Calculated properties

Task: estimate the AMSET without the carriers' screening of phonons (r²SCAN's bands fitted to HSE06's, with spin-orbit coupling) result for tetragonal ScAgTe2 (P-421m, No. 113).
Answer: electron mobility at 900 K (AMSET) 7 cm² V⁻¹ s⁻¹, peak n-type thermoelectric power factor S²σ at 900 K from AMSET 25.8 μW/(cm K²), AMSET-predicted Seebeck coefficient α at 900 K for 10¹⁹ cm⁻³ electron doping -546 μV/K, peak n-type ZT at 900 K with an assumed lattice thermal conductivity 1.32, electron drift mobility along the second-best axis at T = 900 K from AMSET 4 cm² V⁻¹ s⁻¹ and polar optical phonon scattering rate of electrons in the pure crystal at 900 K 256.6 per ps